Calculated properties

Formula  Symmetry  Theory  Result
TbTa2B6  P6/mmm  DFT-PBE  unit cell volume (9 atoms) 90.09 Å³; volume per atom 10.01 Å³
Ti<sub>3</sub>Ga  Pm-3m, No. 221  PET-MAD-S 1.6 (machine-learned potential)  unit cell volume (4 atoms) 64.98 Å³; volume per atom 16.24 Å³